TiFe2Zn (P4/mmm) by r2SCAN meta-GGA -> imaginary part of the interband dielectric function at 0.5 eV 53, imaginary part of the interband dielectric function at 0.75 eV 42, imaginary part of the interband dielectric function at 1 eV 35, imaginary part of the interband dielectric function at 1.25 eV 32, imaginary part of the interband dielectric function at 1.5 eV 28, imaginary part of the interband dielectric function at 2 eV 24
Sr2RhCu6Zn (C2/m) by r2SCAN meta-GGA -> imaginary part of the interband dielectric function at 0.5 eV 63, imaginary part of the interband dielectric function at 0.75 eV 44, imaginary part of the interband dielectric function at 1 eV 28, imaginary part of the interband dielectric function at 1.25 eV 28, imaginary part of the interband dielectric function at 1.5 eV 25, imaginary part of the interband dielectric function at 2 eV 17
PdAgAu (I4mm) by r2SCAN meta-GGA -> imaginary part of the interband dielectric function at 3 eV 9.5, imaginary part of the interband dielectric function at 5 eV 4.6
BaSrCa2In4 (R-3m) by r2SCAN meta-GGA -> imaginary part of the interband dielectric function at 0.5 eV 60, imaginary part of the interband dielectric function at 0.75 eV 23, imaginary part of the interband dielectric function at 1 eV 16, imaginary part of the interband dielectric function at 1.25 eV 18, imaginary part of the interband dielectric function at 1.5 eV 18, imaginary part of the interband dielectric function at 2 eV 11
MgAu2Ga3 (Immm) by r2SCAN meta-GGA -> imaginary part of the interband dielectric function at 0.5 eV 76, imaginary part of the interband dielectric function at 0.75 eV 61, imaginary part of the interband dielectric function at 1 eV 70, imaginary part of the interband dielectric function at 1.25 eV 52, imaginary part of the interband dielectric function at 1.5 eV 34, imaginary part of the interband dielectric function at 2 eV 25
Co2Pd3 (R-3m) by r2SCAN meta-GGA -> imaginary part of the interband dielectric function at 0.5 eV 87, imaginary part of the interband dielectric function at 0.75 eV 71, imaginary part of the interband dielectric function at 1 eV 54, imaginary part of the interband dielectric function at 1.25 eV 40, imaginary part of the interband dielectric function at 1.5 eV 31, imaginary part of the interband dielectric function at 2 eV 20
Ir2FeGa (P4/mmm) by r2SCAN meta-GGA -> imaginary part of the interband dielectric function at 3 eV 23, imaginary part of the interband dielectric function at 5 eV 8.6
SmCuSn (P63mc) by r2SCAN meta-GGA -> imaginary part of the interband dielectric function at 3 eV 11, imaginary part of the interband dielectric function at 5 eV 10
CaSc(BO3)2 (R-3) by r2SCAN meta-GGA -> imaginary part of the interband dielectric function at 0.5 eV 0.89, imaginary part of the interband dielectric function at 0.75 eV 3.5, imaginary part of the interband dielectric function at 1 eV 4.4, imaginary part of the interband dielectric function at 1.25 eV 1.7, imaginary part of the interband dielectric function at 1.5 eV 3.0, imaginary part of the interband dielectric function at 2 eV 1.2
TaRh6Pt2 (C2/m) by r2SCAN meta-GGA -> imaginary part of the interband dielectric function at 0.5 eV 232, imaginary part of the interband dielectric function at 0.75 eV 130, imaginary part of the interband dielectric function at 1 eV 78, imaginary part of the interband dielectric function at 1.25 eV 57, imaginary part of the interband dielectric function at 1.5 eV 47, imaginary part of the interband dielectric function at 2 eV 30
C15 YCo2 by r2SCAN meta-GGA -> imaginary part of the interband dielectric function at 0.5 eV 33, imaginary part of the interband dielectric function at 0.75 eV 36, imaginary part of the interband dielectric function at 1 eV 51, imaginary part of the interband dielectric function at 1.25 eV 40, imaginary part of the interband dielectric function at 1.5 eV 33, imaginary part of the interband dielectric function at 2 eV 24
Sc2TiNi9 (P4/mmm) by r2SCAN meta-GGA -> imaginary part of the interband dielectric function at 0.5 eV 17, imaginary part of the interband dielectric function at 0.75 eV 17, imaginary part of the interband dielectric function at 1 eV 25, imaginary part of the interband dielectric function at 1.25 eV 27, imaginary part of the interband dielectric function at 1.5 eV 40, imaginary part of the interband dielectric function at 2 eV 46
Mg3PdPt2In3 (P-62m) by r2SCAN meta-GGA -> imaginary part of the interband dielectric function at 0.5 eV 69, imaginary part of the interband dielectric function at 0.75 eV 45, imaginary part of the interband dielectric function at 1 eV 45, imaginary part of the interband dielectric function at 1.25 eV 44, imaginary part of the interband dielectric function at 1.5 eV 29, imaginary part of the interband dielectric function at 2 eV 15
BaAg2Ga (R-3m) by r2SCAN meta-GGA -> imaginary part of the interband dielectric function at 0.5 eV 50, imaginary part of the interband dielectric function at 0.75 eV 28, imaginary part of the interband dielectric function at 1 eV 20, imaginary part of the interband dielectric function at 1.25 eV 15, imaginary part of the interband dielectric function at 1.5 eV 17, imaginary part of the interband dielectric function at 2 eV 8.7
Zr6Rh2N (C2/m) by r2SCAN meta-GGA -> imaginary part of the interband dielectric function at 0.5 eV 68, imaginary part of the interband dielectric function at 0.75 eV 51, imaginary part of the interband dielectric function at 1 eV 41, imaginary part of the interband dielectric function at 1.25 eV 31, imaginary part of the interband dielectric function at 1.5 eV 28, imaginary part of the interband dielectric function at 2 eV 22
HfZnSi (Pnma) by r2SCAN meta-GGA -> imaginary part of the interband dielectric function at 0.5 eV 66, imaginary part of the interband dielectric function at 0.75 eV 45, imaginary part of the interband dielectric function at 1 eV 40, imaginary part of the interband dielectric function at 1.25 eV 32, imaginary part of the interband dielectric function at 1.5 eV 26, imaginary part of the interband dielectric function at 2 eV 23
CaPd4GaSn2 (R-3m) by r2SCAN meta-GGA -> imaginary part of the interband dielectric function at 3 eV 7.1, imaginary part of the interband dielectric function at 5 eV 5.9
CaAu2 (P63/mmc) by r2SCAN meta-GGA -> imaginary part of the interband dielectric function at 0.5 eV 11, imaginary part of the interband dielectric function at 0.75 eV 7.6, imaginary part of the interband dielectric function at 1 eV 16, imaginary part of the interband dielectric function at 1.25 eV 7.5, imaginary part of the interband dielectric function at 1.5 eV 7.6, imaginary part of the interband dielectric function at 2 eV 13
Mg3Ga4Al2 (C2/m) by r2SCAN meta-GGA -> imaginary part of the interband dielectric function at 3 eV 21, imaginary part of the interband dielectric function at 5 eV 3.5
CeSn3 (Pm-3m) by r2SCAN meta-GGA -> imaginary part of the interband dielectric function at 0.5 eV 72, imaginary part of the interband dielectric function at 0.75 eV 45, imaginary part of the interband dielectric function at 1 eV 43, imaginary part of the interband dielectric function at 1.25 eV 40, imaginary part of the interband dielectric function at 1.5 eV 36, imaginary part of the interband dielectric function at 2 eV 25
HfMnSb2 (P-3m1) by r2SCAN meta-GGA -> imaginary part of the interband dielectric function at 0.5 eV 14, imaginary part of the interband dielectric function at 0.75 eV 16, imaginary part of the interband dielectric function at 1 eV 19, imaginary part of the interband dielectric function at 1.25 eV 17, imaginary part of the interband dielectric function at 1.5 eV 15, imaginary part of the interband dielectric function at 2 eV 14
Sr4Mg3Ga2 (C2/m) by r2SCAN meta-GGA -> imaginary part of the interband dielectric function at 3 eV 7.2, imaginary part of the interband dielectric function at 5 eV 2.7
Zn7Ga4Al (P-3m1) by r2SCAN meta-GGA -> imaginary part of the interband dielectric function at 0.5 eV 116, imaginary part of the interband dielectric function at 0.75 eV 70, imaginary part of the interband dielectric function at 1 eV 66, imaginary part of the interband dielectric function at 1.25 eV 36, imaginary part of the interband dielectric function at 1.5 eV 27, imaginary part of the interband dielectric function at 2 eV 21
V6NiRu (Pm-3) by r2SCAN meta-GGA -> imaginary part of the interband dielectric function at 0.5 eV 112, imaginary part of the interband dielectric function at 0.75 eV 67, imaginary part of the interband dielectric function at 1 eV 71, imaginary part of the interband dielectric function at 1.25 eV 72, imaginary part of the interband dielectric function at 1.5 eV 56, imaginary part of the interband dielectric function at 2 eV 34